Calculated properties

Y4AsSe3 (space group Pm-3m), neutral Y vacancy, site 1a at 0 0 0, Y-rich
functional: DFT (r2SCAN)
energy of formation: 0.56 eV

Fe3Co2Pt3Ni4 (space group Pm), neutral Co vacancy (next to 4 Fe, 5 Ni and 3 Pt), 24-atom cell, from the pure elements
functional: MACE-MPA-0 (machine-learned potential)
energy of formation: 1.47 eV

YRuGa5 (space group P4/mmm, tetragonal), neutral ruthenium antisite on the yttrium site (Ru_Y), pure-element reservoirs, 28-atom supercell
functional: MACE-MPA-0 (machine-learned potential)
energy of formation: 3.63 eV

Ba5In4Te4S7 (space group Imm2, orthorhombic), neutral sulfur vacancy (V_S), S-rich growth, Wyckoff site 2b at x = 0, y = 0.5, z = 0.18
functional: r²SCAN+rVV10
energy of formation: 1.91 eV

LaScC (space group Pmmn), neutral N interstitial, 36-atom cell, from the pure elements
functional: DFT-PBEsol
energy of formation: -2.70 eV

YAP (yttrium monoaluminate), neutral aluminum vacancy (V_Al), Al-rich chemical potentials
functional: DFT (r2SCAN)
energy of formation: 13.04 eV

Ga2AsSb (space group P1), neutral Sb vacancy (site 1 of 4), 48-atom cell, from the pure elements
functional: PET-OMAD-S (machine-learned potential)
energy of formation: 2.36 eV

Ca2LaFeO6 (space group R-3), neutral H interstitial, 40-atom cell, from the pure elements
functional: DFT (r2SCAN)
remark: not the ground state
energy of formation: -0.80 eV

Zr3Ta3Al2C4 (space group P3m1, trigonal), neutral carbon vacancy (V_C) (site 4 of 4), pure-element reservoirs, 36-atom supercell
functional: DFT-PBEsol
energy of formation: 2.49 eV

RhBi4 (space group C2/m), neutral N interstitial, 30-atom cell, Rh-rich
functional: PET-OMAD-S (machine-learned potential)
energy of formation: 2.14 eV

Rh5GaS8 (space group I-4m2, tetragonal), neutral rhodium vacancy (V_Rh) (6-fold site), pure-element reservoirs, 28-atom supercell
functional: SevenNet-0 (machine-learned potential)
energy of formation: 1.40 eV

ordered Ga0.5Al0.5P0.75As0.25 (space group Cmm2, orthorhombic), neutral phosphorus antisite on the arsenic site (P_As), pure-element reservoirs, 32-atom supercell
functional: DFT (r2SCAN)
energy of formation: -0.22 eV

MnSn4Te5 (space group I4, tetragonal), neutral tellurium vacancy (V_Te) (next to 1 Mn and 5 Sn), pure-element reservoirs, 30-atom supercell
functional: DFT (LDA)
remark: not the ground state; doubtful: it includes the strain energy of another functional's geometry
energy of formation: 1.75 eV

Li2NbF6 (space group P-31m, trigonal), neutral fluorine vacancy (V_F), F-rich chemical potentials
functional: DFT (r2SCAN)
energy of formation: 5.87 eV

Nb4Cr4CN3 (space group Amm2, orthorhombic), neutral interstitial oxygen atom (O_i), pure-element reservoirs, 24-atom supercell
functional: hybrid DFT (HSE06)
remark: doubtful: it includes the strain energy of another functional's geometry
energy of formation: 1.94 eV

La2RhPtP2 (space group P3m1, trigonal), neutral rhodium antisite on the phosphorus site (Rh_P) (next to 3 Rh), pure-element reservoirs, 54-atom supercell
functional: DFT-PBEsol
remark: doubtful
energy of formation: 3.00 eV

AgCuHgGeTe4 (space group I-4, tetragonal), neutral tellurium antisite on the germanium site (Te_Ge), pure-element reservoirs, 32-atom supercell
functional: DFT (LDA)
remark: doubtful: it includes the strain energy of another functional's geometry
energy of formation: 0.93 eV

Co7NiSi16 (space group Fm-3m), neutral Co vacancy, site 4a at 0 0 0, Co-rich
functional: DFT (r2SCAN)
energy of formation: 2.03 eV

TiV2O4 (space group Fd-3m), neutral V vacancy, V-rich
functional: r²SCAN+U
energy of formation: 1.54 eV

ordered AlP0.5As0.25Sb0.25 (space group I-4, tetragonal), neutral arsenic antisite on the antimony site (As_Sb), pure-element reservoirs, 40-atom supercell
functional: DFT-PBEsol
energy of formation: -0.74 eV

SrCaAuSi3 (space group Fmmm, orthorhombic), neutral calcium antisite on the strontium site (Ca_Sr), pure-element reservoirs, 24-atom supercell
functional: hybrid DFT (HSE06)
remark: doubtful: it includes the strain energy of another functional's geometry
energy of formation: 0.04 eV

Tl2HgSiSe4 (space group I-42m), neutral Hg vacancy, 32-atom cell, from the pure elements
functional: DFT-PBEsol
energy of formation: 1.76 eV

Ca2VN3 (space group Cmc21, orthorhombic), neutral vanadium self-interstitial, pure-element reservoirs, 36-atom supercell
functional: DFT-PBEsol
energy of formation: 2.87 eV

B19 MoRh, neutral rhodium vacancy (V_Rh), Rh-rich chemical potentials
functional: DFT (r2SCAN)
energy of formation: 3.26 eV

In2GaPAs2 (space group Pm, monoclinic), neutral phosphorus antisite on the arsenic site (P_As) (site 1 of 4), pure-element reservoirs, 24-atom supercell
functional: PET-OMAD-S (machine-learned potential)
energy of formation: -0.07 eV

orthorhombic bismuth manganese trioxide, neutral bismuth vacancy (V_Bi), Bi-rich chemical potentials
functional: r²SCAN+U
energy of formation: 2.29 eV

Ba2Ru7O18 (space group P-1, triclinic), neutral oxygen vacancy (V_O), under O-rich conditions, 2i site with fractional coordinates 0.32, 0.51, 0.49
functional: DFT (r2SCAN)
energy of formation: 3.06 eV

RbAuF6 (space group R-3, rhombohedral), neutral fluorine vacancy (V_F), pure-element reservoirs, 24-atom supercell
functional: DFT (r2SCAN)
remark: doubtful: two programs disagree under PBEsol
energy of formation: 1.95 eV

Ti4Nb3Pd (space group Pmmm, orthorhombic), neutral niobium vacancy (V_Nb) (14-fold site), pure-element reservoirs, 32-atom supercell
functional: hybrid DFT (HSE06)
remark: doubtful: it includes the strain energy of another functional's geometry
energy of formation: 1.98 eV

Sr2Pd4SnSb3 (space group P-4m2), neutral Sb vacancy (5-fold site), 30-atom cell, from the pure elements
functional: DFT (r2SCAN)
energy of formation: 2.75 eV

NaLiBe3O4 (space group P-1, triclinic), neutral oxygen vacancy (V_O), O-rich chemical potentials
functional: DFT (r2SCAN)
energy of formation: 7.32 eV

Ta9VO25 (space group I-4, tetragonal), neutral oxygen vacancy (Vac_O), 8g position, fractional coordinates 0.06, 0.43, 0.49, O-rich chemical potential
functional: DFT (r2SCAN)
energy of formation: 5.05 eV